First-principles data

| Compound | Symmetry | Functional | Result |
|---|---|---|---|
| Sr3VBr8 | C222 | r2SCAN+U+rVV10 | local magnetic moment on V 2.60 μ_B |
| Ce2Te4O11Cl2 | P-1 | r2SCAN + spin-orbit coupling | spin-splitting energy ΔE (VB) 0.00 meV; linear spin-splitting coefficient for holes 0.00 eV Å; conduction-band spin splitting 0.00 meV; spin-splitting parameter α of the conduction band 0.00 eV Å |
| orthorhombic K3Ba3Fe8Co4As12 | Cmmm, No. 65 | r2SCAN | E_form -0.5 eV/atom |
| orthorhombic Hf2P | Pnnm, No. 58 | r2SCAN | E_form -1.1 eV/atom |